First-principles data

## rhombohedral Y2Co17H3 (space group R-3m, #166)
DFT (r2SCAN) results
resistivity times mean free path along worst axis: 21.4 ×10⁻¹⁶ Ω m²
spin polarisation of current: 81 %

## rhombohedral CdAlSbTe (space group R3m, #160), (11-20) facet
the study of adsorption in HSE06+D4 (starting from r2SCAN+rVV10's structures) results
adsorption energy of O by HSE06+D4: -0.06 eV
adsorption energy of S by HSE06+D4: -0.53 eV
adsorption energy of O less that of S by HSE06+D4: 0.474 eV

## triclinic K4MgW3O12 (space group P-1, #2), (001) facet, top layer half a plane of K, then O, from the bulk band edges
DFT (r2SCAN) results
surface electron affinity: 0.6 eV

## BaSrF4 (space group I41/amd), electrons
HSE06 + SOC results
Seebeck coefficient at 900 K (doping 1e+18 per cm³): -550 μV/K
Seebeck coefficient at 900 K (doping 1e+19 per cm³): -354 μV/K
Seebeck coefficient at 900 K (doping 1e+20 per cm³): -170 μV/K

## tetragonal Sr2Pb2EuCu3O8 (space group P4/mmm, #123), (101) facet, top layer 0.5 O (out of CuO2), then half a plane of Cu, CuO1.5 (out of CuO2) and O
DFT (r2SCAN) results
surface energy: 0.9 J/m2

## orthorhombic Ba3ZrF10 (space group Cmcm, #63)
hybrid DFT (HSE06) results
electronic permittivity: 2.37
refractive index: 1.54
birefringence: 0.026
reflectance below the gap: 0.045
electronic polarisability: 16.7 Å³ per formula unit

## Ca2Pb3(AsO4)3Cl (space group P63/m)
r2SCAN shifted to the HSE06 gap + SOC results
onset of direct absorption at 1 per μm: 4.42 eV
computed onset above band gap: 0.13 eV
onset of direct absorption at 10 per μm: 4.75 eV
direct absorption at 589 nm: 0.00 per μm
efficiency of an ideal solar cell 0.5 μm thick by direct absorption: 0.0 %

## hexagonal Ag4Pt2GaSi (space group P-6m2, #187)
DFT (PBEsol) results
lowest optical phonon at the zone centre (negative if imaginary): 42.88 cm⁻¹

## orthorhombic Pt3Rh2Al (space group Cmmm, #65), with the lattice vectors of Pt3Cu2Al
vdW-DF-cx results
density of states within about 0.4 eV of the Fermi level: 1.142 states/eV per atom

## orthorhombic Zn2PtO4 (space group Imma, #74)
DFT (r2SCAN) results
mean electron mass: 0.47 m_e

## KAg2AsO4 (space group I-42m)
r2SCAN+rVV10 results
energy of formation: -1.2 eV/atom

## Cr(110)/X2 oxyorthosilicate-type Y2SiO5(001)
r2SCAN+rVV10 with HSE06 band edges results
electron barrier: 2.60 eV